Calculated properties

With revPBE, we obtain for CoSe (P63/mmc, hexagonal) a conventional cell volume of 59.68 Å³, a number of formula units Z of 2 and a volume per atom of 14.92 Å³.

With revTPSS, we obtain for HfMoSi (Ima2, orthorhombic) a cell volume of 192.8 Å³, a number of formula units Z of 4 and a volume per atom of 16.07 Å³.

With N12, we obtain for NaCaBN2 (I-4m2, tetragonal) a unit cell volume (10 atoms) of 173.0 Å³ and a volume per atom of 17.30 Å³.

With r2SCAN+rVV10, we obtain for Na2LiCoH6 (P-3m1, trigonal) a cell volume of 102.1 Å³ and a number of atoms in the cell of 10.

With r2SCAN+rVV10, we obtain for Cu2MgGeTe4 (I-42m) a unit cell volume of 449.0 Å³, a number of formula units Z of 2 and a volume per atom of 28.06 Å³.

With r2SCAN, we obtain for Cu2Ge (P63/mmc, hexagonal) a cell volume V of 79.74 Å³, a number of atoms in the cell of 6 and a volume per atom of 13.29 Å³.

With SCAN+rVV10, we obtain for NiSnSb (R-3m, rhombohedral) a cell volume V (hexagonal axes) of 366.8 Å³ and a number of formula units Z of 6.

With PBEsol, we obtain for BaNbS3 (P63/mmc, hexagonal) a unit-cell volume (Z = 2) of 225.0 Å³ and a volume per atom of 22.50 Å³.

With HSE06, we obtain for LaSbOSe2 (P21/m) a cell volume (Z = 2) of 249.6 Å³ and a volume per atom of 24.96 Å³.

With HSE12s, we obtain for Co5Al6 (Immm) a cell volume (Z = 2) of 260.3 Å³.

Calculations on RbIn3O5 (Pnma, orthorhombic) with r2SCAN yield a unit cell volume of 547.6 Å³ and a number of formula units Z of 4.

With MACE-MPA-0+D3(BJ) (machine-learned potential), we obtain for CsVSe3 (C2221, orthorhombic) a unit cell volume of 558.1 Å³ and a number of atoms in the cell of 20.

Calculations on RhAl (P-6m2, hexagonal) with PBE yield a volume of the conventional unit cell (Z = 1) of 28.74 Å³ and a volume per atom of 14.37 Å³.

With PBEsol, we obtain for Sr2GaSi (Amm2, orthorhombic) a cell volume V (Z = 2) of 227.6 Å³ and a volume per atom of 28.45 Å³.

With PBE, we obtain for fcc Cu a unit-cell volume of 47.94 Å³ and a number of atoms in the cell of 4.

With MACE-MPA-0 (machine-learned potential), we obtain for TaCu3 (P-6m2) a unit cell volume (4 atoms) of 55.45 Å³.

Calculations on RuPdTiSi6 (P3m1, trigonal) with MACE-MPA-0 (machine-learned potential) yield a cell volume (9 atoms) of 142.0 Å³ and a volume per atom of 15.78 Å³.

With EAM (force field), we obtain for PdCu4Ag (F-43m, cubic) a conventional cell volume (24 atoms) of 324.7 Å³ and a volume per atom of 13.53 Å³.

Calculations on TaMo (P4/nmm, tetragonal) with EAM (force field) yield a cell volume of 66.61 Å³, a number of atoms in the cell of 4 and a volume per atom of 16.65 Å³.

Calculations on kesterite Cu2ZnSnS4 with optB88-vdW yield a unit cell volume of 326.7 Å³ and a number of atoms in the cell of 16.

Calculations on Y2CoZnC (P4/mmm, tetragonal) with rSCAN yield a volume of the unit cell (5 atoms) of 89.13 Å³.

Calculations on BaCaTi2O6 (Pmm2) with PBE yield a volume of the conventional unit cell of 130.5 Å³ and a number of formula units Z of 1.

With PET-OMat-S (machine-learned potential), we obtain for Pb7Se6Te (C2/m, monoclinic) a cell volume V of 861.3 Å³, a number of atoms in the cell of 28 and a volume per atom of 30.76 Å³.

Calculations on Mg3Ti4(PO4)6 (P-1, triclinic) with r2SCAN+U yield a volume of the conventional unit cell (37 atoms) of 418.1 Å³ and a volume per atom of 11.30 Å³.

Calculations on Mg2Cd3Te5 (Imm2) with PBEsol yield a volume of the unit cell of 672.6 Å³ and a number of atoms in the cell of 20.

With PET-MAD-S 1.6 (machine-learned potential), we obtain for TiMoGe2Si2 (C2, monoclinic) a cell volume V (Z = 2) of 172.1 Å³.

With r2SCAN+rVV10, we obtain for Hf3Se2S4 (P-3m1, trigonal) a unit-cell volume (9 atoms) of 209.6 Å³.

With r2SCAN, we obtain for MnCr2S4 (P-1) (remark: doubtful) a unit cell volume (Z = 1) of 122.6 Å³ and a volume per atom of 17.51 Å³.

Calculations on Pt3CuAl2 (P3m1) with PBEsol yield a unit-cell volume (6 atoms) of 86.95 Å³ and a volume per atom of 14.49 Å³.

With r2SCAN+U, we obtain for KCoO2 (R-3m, rhombohedral) a unit cell volume (hexagonal axes, 12 atoms) of 132.1 Å³.

Calculations on vacancy-ordered double perovskite Cs2PdCl6 with PBE yield a unit cell volume of 1179 Å³, a number of atoms in the cell of 36 and a volume per atom of 32.76 Å³.

Calculations on Ni4GeSi3 (Pm, monoclinic) with PET-OMat-S (machine-learned potential) yield a unit-cell volume of 99.95 Å³ and a number of formula units Z of 1.